r²SCAN predicts that TaAlGe (C2/c) has a mean interband ε2 from 800 to 2500 nm of 22.

mBEEF predicts that CaLaSn4 (F-43m) (remark: doubtful) has a density of states within about 0.2 eV of the Fermi level of 0.662 states/eV per atom.

r²SCAN gives MgZrIn (Amm2) a unscreened plasma energy of free electrons of 3.57 eV, a least unscreened plasma energy over polarisations of 2.90 eV, a lowest plasmon of 13.50 eV, a sunlight absorbed by an opaque piece of 46 %, a daylight through a 10 nm film of 26 % and a width of hyperbolic range of 0.00 eV.

HSE gives the Sc_Ga–Ge_Ga pair in alpha-GaN a binding energy (positive if they attract) (Fermi level at the valence band's top) of 0.03 eV, a binding energy (positive if they attract) (Fermi level at mid-gap) of 0.03 eV, a binding energy (positive if they attract) (Fermi level at the conduction band's bottom) of 0.03 eV and a binding energy (positive if they attract) (between neutral defects) of 0.03 eV.

B3LYP gives Cu₁₆InB₁₅S₃₂ (P-4) a density of 3.95 g/cm³ and an energy above competing phases of 79 meV/atom.

r²SCAN gives Sc3CBi (Pm-3m) a shear modulus of 72.4 GPa, a Young's modulus of 175 GPa, a Poisson ratio of 0.21, a density of 6.23 g/cm³, a hydrostatic bulk modulus of 99.5 GPa and a universal anisotropy index of 0.03.

r²SCAN gives neutral Va_Ba in Ba₂CaPd₃O₆ (Fmmm) (at (0.25, 0.25, 0.25), Wyckoff 8f, μ_Ba at the Ba-rich limit) a formation energy of 7.16 eV.

r²SCAN+rVV10 gives Sr₄GeTe₂ (Cc) a magnetic moment of 0.00 μB/atom.

HSE06 with r²SCAN's spin-orbit shift gives BiOCl on WSSe a computed lower sheet's gap of 1.90 eV and a computed upper sheet's gap of 3.51 eV.

Stillinger-Weber (force field) gives Hg₆S₂SeTe₃ (P3m1) a bulk modulus of 49 GPa.

rev-vdW-DF2 gives 1T-PdSe2 (P-3m1) a density of states within about 0.2 eV of the Fermi level of 0.423 states/eV per atom and a mean Fermi velocity of 5.323 10⁵ m/s.

r²SCAN predicts that Cu2B2SeS3 (C2) has a magnetic moment of 0.00 μB/atom.

r²SCAN+rVV10 predicts that Se₂S (C2) (at T = 600 K) has a median speed (heat carriers along the worst direction) of 1.0 km/s and a median lifetime (heat carriers along the worst direction) of 2.1 ps.

r²SCAN gives Ca2Pd3CuSn4 (P-4m2) a quadrupole coupling size (Cu) of 3.63 MHz and a highest NQR line (Cu) of 1.82 MHz.

r²SCAN+U predicts that Cs₄Mn₃F₁₀ (I4/mmm) has a mean Bader charge (Cs) of 0.91 e, a mean Bader charge (Mn) of 1.64 e and a mean Bader charge (F) of -0.86 e.

r²SCAN predicts that Ca4NF5 (Immm) has an energy above hull of 39 meV/atom, a cohesive energy of 5.17 eV/atom and a density of 3.00 g/cm³.